Calculated properties

## TiWC2 (titanium tungsten carbide) in P6_3/mmc
DFT (r2SCAN) results
conventional cell volume (Z = 4): 162.7 Å³

## SmYS2I2 in Pmm2
r2SCAN+rVV10 results
conventional cell volume: 209.5 Å³
number of atoms in the cell: 6
volume per atom: 34.92 Å³

## Ag2 Hf1 Se1 Te2 in Cmc2_1
DFT (r2SCAN) results
unit-cell volume (24 atoms): 629.9 Å³

## Sc2RhCu in Fm-3m
DFT (r2SCAN) results
unit cell volume: 268.5 Å³
number of atoms in the cell: 16
volume per atom: 16.78 Å³

## In3Ga4P4As3 in R3m
DFT (LDA) results
unit cell volume (hexagonal axes, Z = 3): 974.7 Å³

## Sr6HfO8 (strontium hafnium oxide) in Fm-3m
DFT (r2SCAN) results
unit-cell volume (Z = 4): 1040 Å³

## Cs3GdCu2S4 (cesium gadolinium copper sulfide) in R-3m
DFT (r2SCAN) results
unit cell volume (hexagonal axes, 30 atoms): 813.3 Å³
volume per atom: 27.11 Å³

## Mg4 P8 Si1 Sn3 in P3m1
PET-OMat-S (machine-learned potential) results
unit cell volume: 394.8 Å³
number of atoms in the cell: 16

## CdHfCl6 (cadmium hafnium chloride) in R-3m
rev-vdW-DF2 results
unit cell volume (hexagonal axes, 24 atoms): 832.4 Å³

## CrTe5 in Cmcm
BEEF-vdW results
unit cell volume (Z = 4): 805.7 Å³

## Cu1 Li2 P1 S4 in I-4
DFT (r2SCAN) results
unit cell volume (16 atoms): 298.1 Å³
volume per atom: 18.63 Å³

## Sr4Pt3P in Pmm2
PET-OMat-S (machine-learned potential) results
unit cell volume (8 atoms): 218.7 Å³

## I1 Ir1 Se1 in Pmmn
r2SCAN+rVV10 results
unit cell volume (6 atoms): 158.7 Å³
volume per atom: 26.45 Å³

## Rh2InSn2Sb (rhodium indium tin antimonide) in Fmm2
DFT (r2SCAN) results
cell volume (Z = 4): 473.8 Å³

## Pb2HfZrO6 in P4/mmm
SevenNet-0 (machine-learned potential) results
volume of the unit cell: 146.3 Å³
number of formula units Z: 1
volume per atom: 14.63 Å³

## AgCl (silver chloride) in R3m
PET-MAD-S 1.6 (machine-learned potential) results
unit cell volume (hexagonal axes): 644.6 Å³
number of atoms in the cell: 24

## MgCdCl4 in R-3m
HSE06+D3 results
unit cell volume (hexagonal axes): 413.1 Å³
number of formula units Z: 3

## Ge1 Na1 P1 in P6_3mc
DFT-PBEsol results
cell volume (6 atoms): 128.3 Å³
volume per atom: 21.39 Å³

## WMo in Cmmm
AM05 results
volume of the conventional unit cell: 61.85 Å³
number of formula units Z: 2

## Ag1 Ga1 Hg2 S2 Se2 in Fmm2
hybrid DFT (HSE06) results
conventional cell volume: 816.8 Å³
number of atoms in the cell: 32

## TlPd2S3 (thallium palladium sulfide) in P-3m1
DFT (r2SCAN) results
conventional cell volume (Z = 2): 260.3 Å³
volume per atom: 21.69 Å³

## YGaSi in Imma
DFT (r2SCAN) results
unit-cell volume: 236.5 Å³
number of atoms in the cell: 12

## C3H6Cl6Si3 in P-1
rVV10 results
volume of the unit cell (Z = 2): 593.8 Å³
volume per atom: 16.49 Å³

## Zr2Fe3Si (zirconium iron silicide) in P6_3/mmc
DFT-PBE results
unit cell volume (Z = 2): 172.8 Å³

## CsAu3Ga2 intermetallic in Pnma
DFT (r2SCAN) results
volume of the conventional unit cell (Z = 4): 551.0 Å³

## PbCdS2 (lead cadmium sulfide) in P3m1
PET-OMat-S (machine-learned potential) results
cell volume: 123.3 Å³
number of formula units Z: 1

## ScMn3Rh3P4 in P-6m2
PET-OMat-S (machine-learned potential) results
cell volume V (11 atoms): 146.0 Å³
volume per atom: 13.27 Å³

## Br1 Ca4 Cl1 H6 in C2/m
DFT (r2SCAN) results
volume of the unit cell (24 atoms): 348.2 Å³

## AlAg intermetallic in R-3m
DFT (r2SCAN) results
unit cell volume (hexagonal axes, Z = 3): 98.30 Å³
volume per atom: 16.38 Å³

## MgO (magnesium oxide) in R3m
hybrid DFT (HSE06) results
unit cell volume (hexagonal axes, 30 atoms): 355.0 Å³
volume per atom: 11.83 Å³

## N2 S1 Ti2 in Cmc2_1
SevenNet-l3i5+D3(BJ) (machine-learned potential) results
volume of the conventional unit cell: 337.9 Å³
number of atoms in the cell: 20

## VRh in P2/m
DFT (r2SCAN) results
unit-cell volume: 80.32 Å³
number of atoms in the cell: 6